Computed values

| Formula | Symmetry | Case | Theory | Result |
|---|---|---|---|---|
| LaPd4Sn12 | Im-3 | - | r2SCAN | field gradient Vzz (La) 0.00 ×10²¹ V/m²; field gradient Vzz (Pd) 1.85 ×10²¹ V/m²; field gradient's asymmetry (Pd) 0.00; quadrupole coupling size (Pd) 29.5 MHz; highest NQR line (Pd) 8.85 MHz; field gradient Vzz (Sn) 9.96 ×10²¹ V/m² |
| Si2Se | Cmcm | Se vacancy | HSE06 | transition level above valence band (0/-1) 0.28 eV; transition level below conduction band (0/-1) 0.23 eV |